[HISS] Fe2Zn2OTe3 (C222, no. 21) (remark: doubtful: it relaxed to a cell whose proportions differ from the given one's by over 8%): net magnetic moment = 0.00 μB/formula unit
[r²SCAN] Mn2Ni3Ge (P63/mmc, no. 194) (remark: other calculations of this phase find no net moment): magnetic moment = 8.88 μB per formula unit
[optPBE-vdW] Zn2VSe4 (I-4, no. 82) (remark: another spin order may be lower): total magnetic moment per formula unit = 1.00 μB
[r²SCAN] ReFe3Ge8 (C222, no. 21) (remark: another spin order may be lower): net moment = 4.86 μB/formula unit